CaCrP2O7 (P-1), at T = 300 K / r2SCAN+U / lattice thermal conductivity: 2.3 W/(m K) / isotopically pure lattice thermal conductivity: 2.4 W/(m K) / lattice thermal conductivity in 100 nm grains: 2.0 W/(m K) / lattice thermal diffusivity: 1.0 mm²/s / isochoric heat capacity: 2.30 MJ/(m³ K) / heat capacity weighted anharmonic linewidth percent of frequency: 3.3
HfCuGe (I4/mmm) / r2SCAN with spin–orbit coupling (remark: The undoped crystal's own electrons and holes change the coefficient by 10 μV/K or more up to 10²¹ per cm³ at 300 K, up to 10²¹ at 600 K and up to 10²¹ at 900 K, and the second set's often at heavier doping and lower temperature too. Those values hang on the overlap, and on giving electrons and holes the same relaxation time. HSE06 gives these bands no gap) / undoped Seebeck coefficient (300 K): 0 μV/K / undoped Seebeck coefficient (600 K): 0 μV/K / undoped Seebeck coefficient (900 K): 1 μV/K
HoAsO4 (holmium orthoarsenate) (I41/amd), F_O, in the growth limit that most favours this defect / r2SCAN with HSE06 band edges / formation energy with Fermi level at valence band top (charge +1): -1.80 eV / formation energy with Fermi level at valence band top (charge 0): 1.95 eV / formation energy with Fermi level at valence band top (charge -1): 5.40 eV
SiGe3 (R3m), +3% biaxial strain in the (0001) plane / DFT-PBEsol / lowest optical phonon at the zone centre (negative if imaginary): 52.98 cm⁻¹
lithium bromide (100)/thallium indium disulfide (0001) stack / r2SCAN+rVV10 with HSE06 band edges / valence offset (film less substrate): -2.97 eV / conduction offset (film less substrate): 2.38 eV
Fe4Rh5Zn (P4/mmm) / DFT-r2SCAN / net moment: 1.81 μB per atom
Sn3Ge5Se5Te3 (Pm) / DFT-HSE06 / calculated widest gap near the Fermi level: 0.987 eV / calculated gap between filled and empty levels: 0.987 eV
Hf-Ru-Ga compound Hf6RuGa2 (P-62m), (11-20) slab / DFT-r2SCAN / surface energy: 1.90 J/m²
PtGeAs (Pbca) / DFT-HSE06 / calculated band gap: 0.36 eV
HfCo3B (Pm-3m) / DFT-HSE06 (remark: without LO-TO splitting) / top optical phonon: 679 cm⁻¹
Sr2SnSbS5 (Cmc21) / r2SCAN+rVV10 / nearest neighbours (Sn–S): 2.43 Å / nearest neighbours (Sb–S): 2.46 Å / nearest neighbours (Sr–S): 3.00 Å
K2CdNiF6 (Fm-3m) / r2SCAN+U shifted to the HSE06 gap / refractive index at long wavelengths: 1.49 / electronic permittivity: 2.22 / refractive index at 589 nm: 1.50 / Abbe number: 72 / onset of direct absorption at 1 per μm: 6.20 eV / calculated onset above band gap: 0.88 eV